{"formula": "Ga4Sb3As", "sg": "P-43m", "xc": "PET-OMAD-S (machine-learned potential)", "unit cell volume [Å³]": 215.8, "number of formula units Z": 1}
{"formula": "CoAl2", "sg": "P4/mmm, No. 123", "xc": "DFT-r2SCAN", "volume of the unit cell (3 atoms) [Å³]": 43.86}
{"formula": "Ge2SbAlTe5", "sg": "P3m1, No. 156", "xc": "rev-vdW-DF2", "cell volume (9 atoms) [Å³]": 255.7}
{"formula": "HfSiC2", "sg": "P3m1, No. 156", "xc": "DFT-PBEsol", "unit cell volume [Å³]": 51.82, "number of formula units Z": 1}